{"compound": "SrPd11Si", "space_group": "C2/m", "method": "r2SCAN meta-GGA", "optical dielectric constant (real part, 633 nm)": -5.3, "imaginary dielectric function ε2(633 nm)": 20}
{"compound": "NbIrB3", "space_group": "Cmcm", "method": "r2SCAN meta-GGA", "optical dielectric constant (real part, 633 nm)": 3.3, "imaginary dielectric function ε2(633 nm)": 22}
{"compound": "Zn4Rh2La", "space_group": "#136", "method": "r2SCAN meta-GGA", "optical dielectric constant (real part, 633 nm)": -2.8, "imaginary dielectric function ε2(633 nm)": 20}
{"compound": "tI32-BaGe3", "method": "r2SCAN meta-GGA", "optical dielectric constant (real part, 633 nm)": -2.1, "imaginary dielectric function ε2(633 nm)": 14}
{"compound": "InAu4Mg2Y", "space_group": "#166", "method": "r2SCAN meta-GGA", "optical dielectric constant (real part, 633 nm)": -10, "imaginary dielectric function ε2(633 nm)": 17}
{"compound": "LaSrGe4", "space_group": "#119", "method": "r2SCAN meta-GGA", "optical dielectric constant (real part, 633 nm)": -0.16, "imaginary dielectric function ε2(633 nm)": 17}
{"compound": "NiMgCa2Ba", "space_group": "#123", "method": "r2SCAN meta-GGA", "optical dielectric constant (real part, 633 nm)": -4.4, "imaginary dielectric function ε2(633 nm)": 13}
{"compound": "Ru2CoCr", "space_group": "#123", "method": "r2SCAN meta-GGA", "optical dielectric constant (real part, 633 nm)": -3.6, "imaginary dielectric function ε2(633 nm)": 39}
{"compound": "SnZnAg", "space_group": "#12", "method": "r2SCAN meta-GGA", "optical dielectric constant (real part, 633 nm)": -20, "imaginary dielectric function ε2(633 nm)": 27}
{"compound": "Zn3PtIr2Y2La", "space_group": "#38", "method": "r2SCAN meta-GGA", "optical dielectric constant (real part, 633 nm)": -4.5, "imaginary dielectric function ε2(633 nm)": 20}
{"compound": "BaZn6Ga12", "space_group": "R-3m", "method": "r2SCAN meta-GGA", "optical dielectric constant (real part, 633 nm)": -36, "imaginary dielectric function ε2(633 nm)": 26}
{"compound": "Y8Te4Se3S", "space_group": "R-3m", "method": "r2SCAN+rVV10", "optical dielectric constant (real part, 633 nm)": -3.1, "imaginary dielectric function ε2(633 nm)": 9.9}
{"compound": "Ba2ScCmO6", "space_group": "#225", "method": "r2SCAN meta-GGA", "optical dielectric constant (real part, 633 nm)": 2.8, "imaginary dielectric function ε2(633 nm)": 1.6}
{"compound": "Zr3AgS6", "space_group": "#148", "method": "r2SCAN meta-GGA", "optical dielectric constant (real part, 633 nm)": 12, "imaginary dielectric function ε2(633 nm)": 3.2}
{"compound": "ZnNi2Ba", "space_group": "#166", "method": "r2SCAN meta-GGA", "optical dielectric constant (real part, 633 nm)": -1.1, "imaginary dielectric function ε2(633 nm)": 14}
{"compound": "YPdAl4", "space_group": "Cmcm", "method": "r2SCAN meta-GGA", "optical dielectric constant (real part, 633 nm)": -2.3, "imaginary dielectric function ε2(633 nm)": 26}